DFT results

GGA-PBEsol predicts that CsLaO2 in P63/mmc has a cell volume V (8 atoms) of 164.0 Å³.
GGA-PBE predicts that Ga3GdO6 in Cm has a unit cell volume (20 atoms) of 252.6 Å³.
HSE predicts that Al3Ga2P3Sb2 in R3m has a unit cell volume (hexagonal axes) of 711.5 Å³, a number of formula units Z of 3 and a volume per atom of 23.72 Å³.
GGA-PBEsol predicts that CrMoN2 in P-6m2 (remark: not the ground state) has a volume of the unit cell of 35.80 Å³ and a number of formula units Z of 1.
GGA-PBEsol gives Al2B2Os in P4/mbm a conventional cell volume (Z = 2) of 103.5 Å³.
HSE06+D3(BJ) predicts that C10F22 in P-1 has a volume of the conventional unit cell of 382.5 Å³ and a number of formula units Z of 1.
r²SCAN predicts that Ag4Au3Mn in C2/m has a cell volume (Z = 2) of 274.9 Å³.
r²SCAN predicts that BiNaTe2 in I41/amd has a unit cell volume (16 atoms) of 519.4 Å³.
r2SCAN+D3(BJ)-ATM+SOC predicts that Fr2S2Se in Cmc21 has a cell volume V (Z = 4) of 727.8 Å³.
PBEsol+U+D3(BJ)-ATM gives tetragonal O3SrTi a unit cell volume (Z = 4) of 232.9 Å³ and a volume per atom of 11.65 Å³.
r2SCAN+rVV10 gives elpasolite Rb2NaAlF6 in Fm-3m a unit cell volume of 554.0 Å³, a number of atoms in the cell of 40 and a volume per atom of 13.85 Å³.
rev-vdW-DF2 predicts that (NO)(SO2)(BF4) in P1 has a cell volume V (Z = 1) of 152.0 Å³.
EAM (force field) gives Cu5Ni3 in P4mm a conventional cell volume of 92.88 Å³ and a number of formula units Z of 1.
GGA-PBEsol gives AsK3Nb2Se11 in Cc a volume of the conventional unit cell of 1846 Å³ and a number of formula units Z of 4.
r²SCAN gives AuBa3Sn3 in C2/m a unit cell volume of 1013 Å³ and a number of formula units Z of 4.
GGA-PBEsol predicts that zinc-blende GaP in F-43m has a cell volume V (Z = 4) of 160.8 Å³ and a volume per atom of 20.09 Å³.
r2SCAN+rVV10 predicts that CuTa2S4 in P3m1 has a unit cell volume (7 atoms) of 123.1 Å³.
GGA-PBEsol predicts that N2VZr in P4/mmm has a cell volume (4 atoms) of 41.56 Å³.
PET-MAD-S 1.6+D3(BJ) (machine-learned potential) predicts that GaB5N4P2 in Amm2 has a cell volume V (24 atoms) of 282.8 Å³.
LDA predicts that InPd8 in I4/mmm has a cell volume V (Z = 2) of 262.5 Å³.
PET-OMat-S (machine-learned potential) predicts that Co2GePt2Si in Pm has a unit cell volume of 159.0 Å³, a number of atoms in the cell of 12 and a volume per atom of 13.25 Å³.
r²SCAN gives Sr2Cu2Al3 in C2/m a cell volume of 303.8 Å³, a number of atoms in the cell of 14 and a volume per atom of 21.70 Å³.
r2SCAN+rVV10 gives RbS8W4 in P-1 a unit-cell volume of 303.9 Å³, a number of atoms in the cell of 13 and a volume per atom of 23.38 Å³.
optB86b-vdW predicts that CaGeO4Pb in Fdd2 has a conventional cell volume of 844.0 Å³ and a number of atoms in the cell of 56.